| Formula | Symmetry | System | Functional | Remark | Result |
|---|---|---|---|---|---|
| Ag2ZnSiS4 | I-4 | - | GGA-PBEsol | - | Debye temperature from elastic constants 266.8 K |
| La3Cu3Zn | No. 63 | - | r²SCAN | - | 5d-projected electron count per La site in the occupied bands 2.5; band center ε_5d − EF of occupied La states -1.76 eV; 4f-projected electron count per La site in the occupied bands 0.2; band center ε_4f − EF of occupied La states -1.51 eV; 3d-projected electron count per Cu site in the occupied bands 9.7; band center ε_3d − EF of occupied Cu states -3.29 eV |
| NiPd | No. 166 | - | r²SCAN | - | maximum local magnetic moment 1.04 μB; volume magnetization μ0M 0.52 T; magnitude of the spin polarisation P at the Fermi energy 45 %; lowest energy among non-FM spin configurations, referenced to FM 101 meV per magnetic atom |
| Ag2Sn3Se6 | No. 12 | - | HSE | - | calculated band gap Eg 0.00 eV |
| Pa-3 PtAs2(100) on P4/nmm NdOBr(001) | - | - | r²SCAN+rVV10 | - | ideal work of separation 0.446 J/m²; closest atomic contact across the interface 2.89 Å; interface dipole Δ 0.225 eV |
| ScCo4Zn8 | I4/mmm | - | r²SCAN | - | avg. Bader vol. (Sc) 11.7 Å3; avg. Bader vol. (Co) 13.2 Å3; avg. Bader vol. (Zn) 14.1 Å3 |
| Ti2Pt | No. 139 | - | r²SCAN | - | density of states within about 0.2 eV of the Fermi energy 0.538 states/eV per atom; mean Fermi velocity ⟨vF⟩ 5.235 10⁵ m/s |
| YCoGa3Ge | No. 107 | - | r²SCAN | - | 4d-projected electron count per Y site in the occupied bands 2.3; band center ε_4d − EF of occupied Y states -3.05 eV; 3d-projected electron count per Co site in the occupied bands 8.0; band center ε_3d − EF of occupied Co states -1.85 eV; 4s-projected electron count per Ga site in the occupied bands 1.1; band center ε_4s − EF of occupied Ga states -6.71 eV |
| Rh(O2)F4 | P-1 | - | r²SCAN+rVV10 | - | closest O–O contact distance 1.19 Å; closest Rh–F contact distance 1.87 Å |
| CdZn3S4 | No. 115 | - | GGA-PBEsol | doubtful | c-axis component of the lattice thermal conductivity tensor at room temperature 10.73 W m-1 K-1 |
| ZrW5Mo6 | No. 71 | - | r²SCAN | metallic, and in good metals electrons carry most of the heat | Pugh's ratio B/G 2.11; longitudinal sound velocity 5.68 km s⁻¹; transverse sound velocity 3.06 km s⁻¹; average sound speed v_avg 3.41 km s⁻¹; Debye characteristic temperature 402 K; minimum lattice thermal conductivity κ_min 1.0 W m-1 K-1 |
| GaAl2As3 | No. 9 | - | r²SCANh | - | ΔEf -0.59 eV per atom |
| CsTlAg2I4 | I222 | - | r²SCAN+rVV10 | - | calculated minimum direct energy gap 2.90 eV; calculated band gap with SOC 2.46 eV |
| CdZnSSe | P63mc | - | GGA-PBEsol | - | lowest q = 0 optical phonon frequency ν_opt (minus sign if imaginary) 33.02 cm-1; mean phonon thermal conductivity κph at a temperature of 300 K 9.773 W m-1 K-1; phonon thermal conductivity perpendicular to the c-axis at room temperature 10.48 W m-1 K-1; c-axis component of the lattice thermal conductivity tensor at room temperature 8.359 W m-1 K-1; average lattice thermal conductivity of the isotopically pure crystal at room temperature 10.15 W m-1 K-1 |
| CaSc2TiO6 | No. 146 | Zr substitutional on Sc (Zr_Sc), Wyck. 3a, frac. coords. 0 0 0.22 | r²SCAN with HSE06 band edges | further charges may be stable | ZPL energy for hole capture by the 0 charge state 4.13 eV; Franck-Condon shift dFC for capture of a hole by a center of charge 0 0.99 eV; average phonon energy for hole capture in charge state 0 71 meV; Huang–Rhys factor S (lower bound, hole capture, q = 0) 13.9; classical hole capture barrier from the configuration coordinate diagram (initial charge 0) 2.49 eV; free-to-bound emission peak (radiative hole capture, initial q = 0) 3.14 eV |
| LaZnGe | No. 194 | - | r²SCAN | - | 5d-projected electron count per La site in the occupied bands 2.3; band center ε_5d − EF of occupied La states -2.11 eV; 4f-projected electron count per La site in the occupied bands 0.1; band center ε_4f − EF of occupied La states -1.73 eV; 3d-projected electron count per Zn site in the occupied bands 9.9; band center ε_3d − EF of occupied Zn states -7.49 eV |
| LaAs2 (lanthanum diarsenide) | No. 14 | (10-2) face, As-terminated, with LaAs beneath, from the bulk band edges | r²SCAN+rVV10 | - | surface ionization energy 4.46 eV |
| AcTcO4Br | No. 12 | - | r²SCAN shifted to the HSE06 gap | - | refractive index n (λ → ∞) 1.95; high-frequency dielectric constant ε∞ 3.82; refractive index at a wavelength of 589 nm 1.99; long-wavelength birefringence 0.157; birefringence (λ = 589 nm) 0.178; photon energy at which the direct absorption coefficient reaches 1 μm⁻¹ 1.93 eV |
| Cd3ZnTe4 | No. 215 | Te antisite on the Cd site (Te_Cd) | r²SCAN+rVV10 with HSE06 band edges | further charges may be stable | ZPL of the conduction-band-to-defect transition (initial charge state +1) 1.24 eV; relaxation energy E_rel (electron capture, initial charge +1) 0.46 eV; mean phonon energy Eph for capture of an electron by the +1 charge state 13 meV; classical electron capture barrier ΔEb (initial charge +1) 0.33 eV; photoluminescence peak energy for radiative recombination of a conduction-band electron with the defect in charge state +1 0.78 eV; PL FWHM (300 K, electron capture, initial charge +1) 0.37 eV |
| Zr5AlC2 | No. 187 | - | vdW-DF2 | - | mean atomic volume 19.0 Å³/atom |
| Zr3Mn2Cu | P4/mmm | - | r²SCAN | - | Zr 4d projected DOS at the Fermi level (states/eV per Zr atom) 0.85; Mn 3d projected DOS at the Fermi level (states/eV per Mn atom) 0.49; Cu 3d projected DOS at the Fermi level (states/eV per Cu atom) 0.13 |
| P31c Si3N4(10-10) on Im-3m Ta(110) | - | - | r²SCAN+rVV10 | an idealized interface; this method failed its lab check | inverse interfacial capacitance density at fixed ionic positions -1.1 m²/F; interface contribution to EOT (frozen ions) -0.4 Å |
| SnGe | No. 186 | - | r²SCAN | - | density of states within about 0.2 eV of the Fermi energy 0.017 states/eV per atom |
| Ni5Ga3Si2 | No. 63 | - | r²SCAN | - | energy width ΔE of the hyperbolic window 0.00 eV; mean imaginary part of the interband dielectric function from 800 to 2500 nm 29 |